Simulation summary

Crystal  Symmetry  Method  Result
trigonal HfSeS  P3m1  r²SCAN  cell volume 75.15 Å³; number of formula units Z 1; volume per atom 25.05 Å³
SrTaO3  Imma  AM05  cell volume (20 atoms) 260.0 Å³; volume per atom 13.00 Å³